{"formula": "Sc2Ge2O7", "sg": "P4_32_12", "xc": "r2SCAN+rVV10", "total magnetic moment per formula unit [μB]": 0.00}
{"formula": "Ta9S", "sg": "P4/nmm", "xc": "r2SCAN meta-GGA", "total magnetic moment per formula unit [μB]": 0.00}
{"formula": "La2ZrTiSb2", "sg": "P-4m2", "xc": "r2SCAN meta-GGA", "total magnetic moment per formula unit [μB]": 0.80}
{"formula": "BaEuTi2O6", "sg": "P4/mmm", "xc": "revTPSS", "remark": "another spin order may be lower", "total magnetic moment per formula unit [μB]": 6.82}